Computed values

Q: What does r²SCAN give for RhPd₅ [P4/mmm]?
A: The ε2^inter(3 eV) is 10 and the ε2^inter(5 eV) is 4.9.

Task: estimate the r²SCAN+rVV10 result for Cmcm TiSi₂(010)/Pm-3m CsPbCl₃(100) (remark: this method failed a lab check: work of separation).
Answer: work of separation 1.16 J/m^2

Task: estimate the r²SCAN result for Sc2Sb on InP(110).
Answer: interface energy per unit area -1.00 J/m^2

Q: What does r²SCAN+rVV10 give for P2₁/m PbTi₃O₇(101)/P2₁/c La₂SiO₅(100)?
A: The work of separation is 0.80 J/m^2, the shortest distance across the interface is 1.90 Å and the interfacial dipole is 1.35 eV.

Q: What does r²SCAN+U give for CeMn(PO₄)₂ [P-3m1]?
A: The phosphorus 3p occupation number per atom is 1.0, the mean energy of the filled phosphorus 3p states measured from the valence band edge is -5.98 eV, the oxygen 2p occupation number per atom is 5.0 and the mean energy of the filled oxygen 2p states measured from the valence band edge is -3.74 eV.

Q: What does HSE06+SOC give for holes in BaSrGeO4 [P212121] (remark: The holes are so heavy that they may hop rather than move in bands, which the calculation assumes)?
A: The peak thermoelectric power factor per relaxation time at room temperature is 12 ×10¹⁰ W/(m K² s), the peak thermoelectric power factor per relaxation time at 600 K is 18 ×10¹⁰ W/(m K² s) and the peak thermoelectric power factor per relaxation time at 900 K is 21 ×10¹⁰ W/(m K² s).

Q: What does r²SCAN give for Sc₃Pd₂PtIn₃ [P-62m]?
A: The compression modulus is 109 GPa.

Task: estimate the r²SCAN result for Pb(HF₂)₂ [Fddd].
Answer: electron effective mass along a 1.0 m₀, electron m* (∥ c) 1.2 m₀ and effective electron mass in the b direction 4.5 m₀

Task: estimate the r²SCAN result for Pd₂RhS₂ [Ibam].
Answer: principal component of the electric field gradient at the rhodium site 4.50 ×10²¹ V/m², asymmetry parameter of the electric field gradient at Rh 0.57, principal component of the electric field gradient at the sulfur site -4.80 ×10²¹ V/m², asymmetry parameter of the electric field gradient at S 0.46, S quadrupolar coupling constant CQ (absolute value) 8.06 MHz and max. NQR freq. (S) 4.17 MHz

Q: What does r²SCAN give for Ti₂TaNi₉ [P4/mmm]?
A: The unscreened plasma energy of the conduction electrons is 2.90 eV, the lowest principal unscreened plasma frequency is 2.76 eV, the lowest plasmon energy is 15.42 eV, the total solar absorptance of an opaque surface is 39 %, the visible light transmittance of a 10 nm film is 9 % and the width of the energy range where the principal components of Re ε differ in sign is 0.00 eV.

Task: estimate the HSE06 result for a sheet of TeSe2 (remark: doubtful: the cell's symmetry or starting geometry may have kept it from a lower structure).
Answer: unit cell dimension a 3.929 Å, b-axis length 5.133 Å and vertical distance between the top and bottom atoms 1.784 Å

Task: estimate the r²SCAN result for YNi₄Zn₈ [I4/mmm].
Answer: crystallographic density Dx 7.88 g cm⁻³, signed distance to the hull of all other phases (positive above) 15 meV/atom, cohesion energy 2.95 eV per atom and density of states at the Fermi level 0.50 per eV per atom

Task: estimate the GAM result for LaScNi₂ [Amm2].
Answer: formation energy from the elements -0.2 eV per atom

Task: estimate the r²SCAN result for La₆CrGe₂S₁₄ [P1].
Answer: shear modulus G 32.4 GPa, elastic modulus (E) 83.0 GPa, Poisson ratio (ν) 0.28, crystallographic density Dx 4.50 g cm⁻³, incompressibility K 63.3 GPa and A^U 0.13

Task: estimate the GGA-PBEsol result for FePt₂Ni [P4/mmm] ((001) in-plane biaxial strain of -0.75%).
Answer: magnetic moment 1.2 μB/atom

Q: What does r²SCAN+rVV10 give for amorphous Si94Mg6 oxynitride with 73% N (remark: a learned potential made the glass)?
A: The harmonic phonon specific heat at 500 K is 0.964 J/(g K) and the harmonic phonon specific heat at 600 K is 1.03 J/(g K).